Calculated properties

| crystal | symmetry | case | theory | remark | result |
|---|---|---|---|---|---|
| ZrMnP | Pnma, No. 62 | paired Mn-on-Zr and Zr-on-Mn antisites, charge: 0 | r2SCAN | - | swap energy ΔE_swap for two nearby atoms 2.82 eV |
| Zr5Ga3 | - | slab model of the (101) surface, ~7 Å thick | PBEsol | - | calculated electronic band gap 0.00 eV |
| LiBa4GaSb4 | P21, No. 4 | - | HSE06 with spin-orbit coupling | - | calculated electronic band gap 0.81 eV |
| Mg3CdO4 | Pmn21 | electrons | HSE06 + SOC | - | maximum PF/τ at room temperature 2.4 ×10¹⁰ W/(m K² s); maximum PF/τ at 600 K 6.8 ×10¹⁰ W/(m K² s); maximum PF/τ at 900 K 12 ×10¹⁰ W/(m K² s) |
| Y2NiPt4Si3 | P-4m2, No. 115 | - | r2SCAN | - | ε_2^inter(0.5 eV) 58; ε_2^inter(0.75 eV) 40; ε_2^inter(1 eV) 26; ε_2^inter(1.25 eV) 23; ε_2^inter(1.5 eV) 21; ε_2^inter(2 eV) 15 |
| Mg3Zn12GeF32 | C2, No. 5 | (110) surface | r2SCAN+rVV10 | - | surface formation energy 0.66 J/m² |
| Bi2(SeO3)3 | P21/c, No. 14 | - | r2SCAN | - | stiffness coefficient c46 3.6 GPa |
| Hf2VW3 | P4/mmm, No. 123 | - | PBEsol+DMFT | - | largest paramagnetic-state d-shell local moment at long times 0.222 Bohr magnetons; largest instantaneous d-shell magnetic moment 1.777 Bohr magnetons; mass enhancement m*/m 1.043 |
| rutile GeO2 | - | N incorporated on the O sublattice (N_O) | HSE06 | N_O(+5) can rearrange into a lower defect; N_O(+5) may not be converged; the host may rearrange around N_O(+4); the host may rearrange around N_O(+5) | (+5/+4) level relative to the valence band maximum 0.22 eV; (+5/+4) level's depth below the conduction band minimum 3.52 eV |
| copper (111) [Fm-3m] with a platinum digermanide (101) [Pnnm] overlayer | - | - | r2SCAN+rVV10 | - | W_sep 2.62 J/m²; d_min (film–substrate) 2.32 angstrom |
| HfRu (110) [Pm-3m] with a sodium (100) [Im-3m] overlayer | - | - | r2SCAN+rVV10 | - | W_sep 1.31 J/m²; d_min (film–substrate) 2.94 angstrom; contact potential difference Φ(Na) − Φ(HfRu) -1.78 eV |
| Pb4(CO3)Cl6·H2O | P21/m, No. 11 | - | r2SCAN+rVV10 | - | hole effective mass along b 1.4 m_0; effective hole mass along a direction 4° from the a axis 2.1 m_0; effective mass of holes at 4° to the ab-plane normal 7.9 m_0 |